Within r²SCAN+rVV10, hexagonal Y6CoSb2 (space group P-62m) is found to have a Co-projected spin moment magnitude from a calculation with spin-orbit coupling of 1.26 μ_B and a total spin moment M_spin with spin–orbit coupling (SOC) of 3.45 μB per formula unit.
tetragonal Sr5Tl3 (space group I4/mcm) was studied in r²SCAN, where its Tl-projected spin moment magnitude from a calculation with spin-orbit coupling equals 0.10 μ_B.
orthorhombic Ca2IrO4 (space group Cmmm) was studied in r²SCAN, where its Ir-projected spin moment magnitude from a calculation with spin-orbit coupling equals 0.43 μ_B.
monoclinic RbTlPu2Cl8 (space group P2/m) was studied in r²SCAN+rVV10, where its Pu-projected spin moment magnitude from a calculation with spin-orbit coupling equals 4.50 μ_B.
Within r²SCAN, TaFe3Ni12 (space group P4/mmm) is found to have a Fe-projected spin moment magnitude from a calculation with spin-orbit coupling of 3.25 μ_B.
Within r²SCAN, tetragonal Zr2FePt9 (space group P4/mmm) is found to have a Fe-projected spin moment magnitude from a calculation with spin-orbit coupling of 3.66 μ_B.
cubic CaMn3Sn4O12 (space group Im-3) was studied in r²SCAN+U, where its Mn-projected spin moment magnitude from a calculation with spin-orbit coupling equals 4.19 μ_B.
monoclinic CsNp(SO4)2 (space group P21/c) was studied in r²SCAN+U, where its Np-projected spin moment magnitude from a calculation with spin-orbit coupling equals 3.44 μ_B and its total spin moment M_spin with spin–orbit coupling (SOC) equals 3.89 μB per formula unit.
Within r²SCAN, rhombohedral Hf2Mn3Fe (space group R-3m) is found to have a Fe-projected spin moment magnitude from a calculation with spin-orbit coupling of 2.23 μ_B.
monoclinic Ce3ScHf2P6 (space group C2/m) was studied in r²SCAN, where its Ce-projected spin moment magnitude from a calculation with spin-orbit coupling equals 0.84 μ_B.
MgPd12Au3 (space group P4/mmm) was studied in r²SCAN, where its Pd-projected spin moment magnitude from a calculation with spin-orbit coupling equals 0.06 μ_B and its total spin moment M_spin with spin–orbit coupling (SOC) equals 0.67 μB per formula unit.
Within r²SCAN+rVV10, triclinic Rb3NI (space group P-1) is found to have a N-projected spin moment magnitude from a calculation with spin-orbit coupling of 0.19 μ_B and a total spin moment M_spin with spin–orbit coupling (SOC) of 0.58 μB per formula unit.
Ba2TiTaO6 (space group Immm) was studied in r²SCAN+U, where its Ti-projected spin moment magnitude from a calculation with spin-orbit coupling equals 0.67 μ_B.
Within r²SCAN, HfAgAu (space group I4mm) is found to have a Hf-projected spin moment magnitude from a calculation with spin-orbit coupling of 0.15 μ_B and a total spin moment M_spin with spin–orbit coupling (SOC) of 0.28 μB per formula unit.
Within r²SCAN, tetragonal NiPd2Pt9 (space group P4/mmm) is found to have a Ni-projected spin moment magnitude from a calculation with spin-orbit coupling of 1.06 μ_B.
Within r²SCAN, tetragonal Sr2ZnSbO6 (space group I4/m) is found to have an O-projected spin moment magnitude from a calculation with spin-orbit coupling of 0.15 μ_B and a total spin moment M_spin with spin–orbit coupling (SOC) of 0.97 μB per formula unit.
Within r²SCAN, monoclinic RbCoTaS3 (space group P21/m) is found to have a Co-projected spin moment magnitude from a calculation with spin-orbit coupling of 1.48 μ_B, a Ta-projected spin moment magnitude from a calculation with spin-orbit coupling of 0.20 μ_B and a total spin moment M_spin with spin–orbit coupling (SOC) of 1.18 μB per formula unit.
Within r²SCAN, orthorhombic MnSc2PuO8 (space group Cmmm) is found to have a Mn-projected spin moment magnitude from a calculation with spin-orbit coupling of 2.49 μ_B, a Pu-projected spin moment magnitude from a calculation with spin-orbit coupling of 1.99 μ_B and a total spin moment M_spin with spin–orbit coupling (SOC) of 4.89 μB per formula unit.
Within r²SCAN, Zr5VAu2 (space group P-4m2) is found to have a V-projected spin moment magnitude from a calculation with spin-orbit coupling of 2.12 μ_B.
Within r²SCAN+U, Ra4LaMn3O12 (space group R-3m) is found to have a Mn-projected spin moment magnitude from a calculation with spin-orbit coupling of 2.47 μ_B and a total spin moment M_spin with spin–orbit coupling (SOC) of 8.01 μB per formula unit.
tetragonal NbV4Ir5 (space group P4/mmm) was studied in r²SCAN, where its V-projected spin moment magnitude from a calculation with spin-orbit coupling equals 0.74 μ_B.
Within r²SCAN+U, monoclinic TlMnVF6 (space group C2) is found to have a Mn-projected spin moment magnitude from a calculation with spin-orbit coupling of 4.27 μ_B, a V-projected spin moment magnitude from a calculation with spin-orbit coupling of 1.55 μ_B and a total spin moment M_spin with spin–orbit coupling (SOC) of 7.00 μB per formula unit.
Within r²SCAN+U, orthorhombic CsNpSbO6 (space group Imma) is found to have a Np-projected spin moment magnitude from a calculation with spin-orbit coupling of 0.97 μ_B.
Within r²SCAN, rhombohedral Y3RhPt8 (space group R3m) is found to have a Rh-projected spin moment magnitude from a calculation with spin-orbit coupling of 0.64 μ_B.
Within r²SCAN+rVV10, GdInTe2 (space group R-3m) is found to have a Gd-projected spin moment magnitude from a calculation with spin-orbit coupling of 7.02 μ_B.
Within r²SCAN+U, trigonal LaNiNpO6 (space group P-31c) is found to have a Ni-projected spin moment magnitude from a calculation with spin-orbit coupling of 1.66 μ_B.
Within r²SCAN+U, Na2Sr3NpO6 (space group C2/m) is found to have a Np-projected spin moment magnitude from a calculation with spin-orbit coupling of 2.51 μ_B and a total spin moment M_spin with spin–orbit coupling (SOC) of 2.87 μB per formula unit.
Within r²SCAN, cubic Nb6GaSn (space group Pm-3) is found to have a Nb-projected spin moment magnitude from a calculation with spin-orbit coupling of 0.15 μ_B and a total spin moment M_spin with spin–orbit coupling (SOC) of 1.73 μB per formula unit.